compound & symmetry & case & theory & remark & result \\
\hline
Ce2 Hf1 N4 Pa1 & P2/m, no. 10 & - & DFT (r2SCAN) & - & magnetization M 0.00 μ_B/atom \\
α-GaN & - & Be_Ga–Be_Ga complex & DFT (r2SCAN) & the host may rearrange around Be_Ga–Be_Ga(+1) & transition level ε(+/-) measured from the VBM -0.04 eV \\
Ga1 Mo1 O3 & C2/c, no. 15 & - & DFT (PBEsol) & not the ground state & magnetization M 0.60 μ_B/atom \\
Mg2Pd4InSn & R-3m & - & DFT (r2SCAN) & - & Pd 4d contribution to N(E_F) in states per eV per Pd atom 0.21; In 5s contribution to N(E_F) in states per eV per In atom 0.079; In 5p contribution to N(E_F) in states per eV per In atom 0.51; Sn 5s contribution to N(E_F) in states per eV per Sn atom 0.084; Sn 5p contribution to N(E_F) in states per eV per Sn atom 0.51 \\
Br8 K2 Tl1 W1 & P-1, no. 2 & - & r2SCAN+U+rVV10 & - & volume 32.7 Å^3/atom \\
Cu2 F2 O1 & Ibam, no. 72 & - & GW (G0W0@HSE06) & - & magnitude of the valence-band-edge exchange splitting 0.28 eV; absolute energy difference between the majority- and minority-spin CBMs 1.02 eV; Z_VBM 0.76; quasi-particle pole strength at the conduction band bottom 0.72 \\
As1 Ga1 Se1 & R-3m, no. 166 & temperature: 600, bands: hse06, carriers: electrons, doping: 19 & r2SCAN's bands fitted to HSE06's (with spin-orbit coupling) & - & HSE06 band gap of the underlying bands, including spin–orbit coupling 0.95 eV \\
LuNb2Al4 & I4/mmm & - & DFT (r2SCAN) & - & lowest ω_opt(Γ) (< 0 if imaginary) 100.7 1/cm \\